We ran DFT (r2SCAN) on strontium selenite (SrSeO3) (space group P2_1/c, no. 14) and found that its compression modulus is 53 GPa. When In2GaTe2Se (space group Imm2, no. 44) is calculated with PET-OMAD-S (machine-learned potential), the VRH shear modulus G is 18.59 GPa, the VRH Young's modulus is 49.51 GPa, the Poisson's ratio νH in the Hill approximation is 0.332, the longitudinal acoustic velocity (polycrystalline average) is 3.310 km s⁻¹, the S-wave velocity of the polycrystalline material is 1.661 km s⁻¹ and the Debye temperature from elastic constants is 187.2 K. We ran DFT (r2SCAN) on Ba3Rh2In3 (space group Cmcm, no. 63) and found that its 5p-projected electron count per In site in the occupied bands is 2.4 and its occupied In 5p band centre relative to EF is -1.87 eV. We ran DFT (r2SCAN) on Ba2Au3InGa4 (space group P-4m2, no. 115) and found that its ε′(633 nm) is -6.1 and its imaginary dielectric function ε2(633 nm) is 21. We ran DFT (PBEsol) on HfTa2Ge2 (space group P4/mbm, no. 127) (+1% uniaxial strain along [110]) and found that its DOS within ~0.2 eV of EF is 0.278 states/eV per atom, its energy difference ΔE with respect to the unstrained lattice is 1.291 meV/atom and its uniaxial normal stress (compression negative) is 2.401 GPa. We ran HSE06+SOC on holes in LaY3O6 (space group C2) (remark: The holes are so heavy that they may hop rather than move in bands, which the calculation assumes) and found that its peak relaxation-time-normalized power factor at 300 K is 6.2 ×10¹⁰ W/(m K² s), its peak relaxation-time-normalized power factor at 600 K is 8.4 ×10¹⁰ W/(m K² s) and its peak relaxation-time-normalized power factor at 900 K is 9.4 ×10¹⁰ W/(m K² s). We ran r²SCAN with HSE06 band edges on magnesium-site nickel in melilite-type Ba2MgGe2O7 (in the growth that favours it most) and found that its formation energy at the VBM for charge state +2 is -2.05 eV, its formation energy at the VBM for charge state +1 is -1.74 eV, its formation energy at the VBM for charge state -1 is 5.76 eV and its formation energy at the VBM for charge state -2 is 11.19 eV. We ran vdW-DF2 on HgPbSTe (space group R3m, no. 160) and found that its ΔEf is -0.1 eV per atom. When C15H13HgNOS2 (space group Cc, no. 9) is calculated with r²SCAN+rVV10, the E above hull is 236 meV/atom, the cohesive energy (E_coh) is 4.87 eV per atom, the D_calc is 2.26 g/cm³ and the formation enthalpy with spin-orbit coupling is -0.010 eV per atom. When SrV4S7 (space group P2_1/c, no. 14) is calculated with DFT (r2SCAN), the net magnetic moment μ is 0.0 μ_B/atom. When Ti4SiC2 (space group P6_3/mmc, no. 194) (double counting: fixed, bands: r2scan, kelvin: 600) is calculated with r²SCAN+DMFT at 600 K with a fixed double counting, paramagnetic, the calculated paramagnetic-phase band gap from dynamical mean-field theory is 0.0 eV, the effective mass enhancement from dynamical mean-field theory is 1.13, the long-time μ_loc (DMFT) is 0.11 μ_B and the DMFT instantaneous local magnetic moment is 1.556 μ_B. When Ca2Pt2Sb (space group C2/c, no. 15) is calculated with DFT (r2SCAN), the mean imaginary part of the interband dielectric function from 800 to 2500 nm is 18. We ran r²SCAN with HSE06 band edges on hafnium-site aluminum in Mg2HfO4 (space group C2/m, no. 12) (remark: further charges may be stable) and found that its zero-phonon line for electron capture in charge state 0 is 3.86 eV, its relaxation energy for electron capture in charge state 0 is 1.57 eV, its average phonon energy for electron capture in charge state 0 is 54 meV, its Huang–Rhys factor (lower bound) for electron capture in the 0 charge state is 29.1, its classical barrier for nonradiative electron capture in the 0 charge state is 0.83 eV and its emission maximum assuming radiative electron capture by a center of charge 0 is 2.29 eV. We ran DFT (r2SCAN) on Mg3Ag2Ga9 (space group Immm, no. 71) and found that its electronic density of states at the Fermi level N(EF) is 0.29 per eV per atom. We ran DD-r²SCANH with spin-orbit coupling on rubidium aluminate (RbAlO2) (space group Fd-3m, no. 227) and found that its lowest direct band-to-band transition energy minus band gap in DD-r2SCANH is 0.00 eV. We ran DFT (PBEsol) on Heusler Co2MnGa (space group Fm-3m) (-1% biaxial strain in the (111) plane) and found that its lowest q = 0 optical phonon frequency ν_opt (minus sign if imaginary) is 233.2 1/cm. When PtSTe on MoTeS is calculated with r²SCAN+rVV10, the Eb is 16.81 meV Å⁻², the d_interlayer is 3.583 angstrom and the interfacial dipole step ΔV is -0.261 eV. We ran PET-OMAD-S (machine-learned potential) on In2Ga2PAs3 (space group R3m) (at 4 GPa) (remark: without LO-TO splitting) and found that its top zone-centre optical mode is 337 1/cm. When C30H28S2 (space group P-1, no. 2) is calculated with r²SCAN+rVV10, the electron effective mass at 4° from the normal to the ac plane is 4.2 m_e, the electron eff. mass (13° off the (100) normal) is 8.9 m_e and the electron effective mass me* at 11° from c is 43 m_e. When a SrFeB(1 0 0) slab (space group P4/nmm, no. 129) (9.2 Å film) is calculated with hybrid DFT (HSE06), the net magnetic moment μ is 0.6 μ_B/atom. We ran r²SCAN with HSE06 band edges on hydrogen in an interstitial position in Mg3Nb2O8 (space group Cmce, no. 64) and found that its emission linewidth at 300 K for hole capture by the 0 charge state is 0.70 eV. We ran r²SCAN+U on BaAg2MnV2O8 (space group P-3, no. 147) and found that its valence-band effective DOS at 300 K is 8.9e+20 cm⁻³, its energy separation to the next valence band of the same spin is 0.00 eV and its ΔE to VB top of opposite spin is 0.69 eV. We ran DFT (r2SCAN) on Ba2SrNbO6 (space group P2_1/c, no. 14) and found that its single-crystal elastic constant C11 is 161 GPa, its single-crystal elastic constant C12 is 94.9 GPa, its single-crystal elastic constant C13 is 71.9 GPa, its single-crystal elastic constant C22 is 141 GPa, its single-crystal elastic constant C23 is 55.3 GPa and its single-crystal elastic constant C33 is 177 GPa. When MgAuGe (space group F-43m, no. 216) is calculated with DFT (r2SCAN), the ΔEf is -0.4 eV per atom. When the (310) surface of Rb3AsS4 (space group I-43m) is calculated with DFT (r2SCAN) (remark: perhaps lowered by a distortion), the surface energy γ is 0.3 J/m². When Bi4Sb2S3 (space group P-3m1) is calculated with HSE06+D3, the D_calc is 7.612 g/cm³, the mean nearest-neighbour distance is 2.882 angstrom, the a is 4.208 angstrom, the unit cell dimension c is 16.73 angstrom and the average Sb-site bond length (6 nearest neighbors) is 3.125 angstrom. We ran an optimally tuned hybrid with spin-orbit coupling on Al2SbP (space group I-42d) and found that its calculated Eg is 1.9 eV. We ran DFT (r2SCAN) on VMoP2 (space group P-3m1, no. 164) and found that its ΔEf is -0.8 eV per atom. When an yttrium monovacancy in YAl3N4 (space group Cm, no. 8) is calculated with r²SCAN with HSE06 band edges (remark: further charges may be stable), the emission linewidth at 300 K for hole capture by the -1 charge state is 0.58 eV. We ran r²SCAN+SOC on mobile electrons in HfTi2Pd4Sb4 (space group I-42m, no. 121) (remark: The undoped crystal's own electrons and holes change the coefficient by 10 μV/K or more up to 10¹⁸ per cm³ at 600 K and up to 10¹⁹ at 900 K, and the second set's often at heavier doping and lower temperature too. Those values, of which some even have their sign reversed, hang on the gap, and on giving electrons and holes the same relaxation time) and found that its thermopower at 300 K for a doping level of 1e+18 cm⁻³ is -626 μV K⁻¹, its thermopower at 300 K for a doping level of 1e+19 cm⁻³ is -429 μV K⁻¹, its thermopower at 300 K for a doping level of 1e+20 cm⁻³ is -240 μV K⁻¹ and its thermopower at 300 K for a doping level of 1e+21 cm⁻³ is -94 μV K⁻¹. When In5As3Se3 (space group Pmm2) is calculated with r²SCAN and r²SCAN+rVV10, the clamped-ion dielectric permittivity ε(∞) is 9.13, the ionic permittivity is 4.06, the refractive index is 3.02, the birefringence is 0.087, the normal-incidence reflectivity from ε∞ is 0.253 and the electronic polarizability is 55.7 Å³ per formula unit. We ran hybrid DFT (HSE06) on Te in place of Ge at the interface of Al(001) on Ge(001) (1.55×10¹⁴ per cm²) (remark: a lone dopant may differ; an idealized interface; the same calculation in r2SCAN failed its lab check) and found that its E(Ge site, interior of Ge) − E(main interface site) is 1.59 eV, its E(Ge site, 3rd atomic layer of Ge) − E(main interface site) is 0.87 eV and its site energy w.r.t. the main interface site (substitutional, 1st Ge atomic layer) is 0.00 eV.